DFT results

r2SCAN+DMFT at 600 K with no U on the anions, paramagnetic, at long wavelengths run on chromium(III) sulfate (Cr₂(SO₄)₃) [R3̄] finished: long-wavelength refractive index from DMFT = 1.75
r2SCAN+rVV10 run on interface between Ti(0001) and N-ended Ta₂N(1̄21̄1) (remark: this method failed its lab check) finished: W_sep = 4.78 J m-2, W_ad (capped at 2γ_metal) = 4.78 J m-2, Young–Dupré contact angle = 9 degrees
r2SCAN+rVV10 run on film of Rb₂O(111) (Fm3̄m) on Na₂HgO₂(110) (I4/mmm), lattice match 4 finished: W_sep = 0.248 J m-2, closest atomic contact across the interface = 3.10 Å, interface dipole = -1.24 eV
GW (G0W0 from HSE06) run on Ag4 O3 S3 [P1], ε_biax = +2% in the (100) plane, all other strains zero (remark: doubtful) finished: theoretical smallest valence-to-conduction band gap at the same k-point = 1.000 eV